{"formula": "Nb3Sr2KO10", "sg": "No. 123", "xc": "DFT-PBEsol", "lowest optical phonon at the zone centre (negative if imaginary) [cm⁻¹]": -78.39, "mean electronic relative permittivity": 4.536, "long-wavelength refractive index (mean over directions)": 2.130, "birefringence (extraordinary less ordinary index)": -0.218}
{"formula": "MgBaPH", "sg": "No. 186", "case": "-3% biaxial strain in the (0001) plane", "xc": "WC", "lowest optical phonon at the zone centre (negative if imaginary) [cm⁻¹]": 69.19}
{"formula": "SnSe", "sg": "No. 186", "xc": "DFT (LDA)", "lowest optical phonon at the zone centre (negative if imaginary) [cm⁻¹]": 22.53}
{"formula": "half-Heusler PtMgSb", "xc": "WC", "lowest optical phonon at the zone centre (negative if imaginary) [cm⁻¹]": 140.7}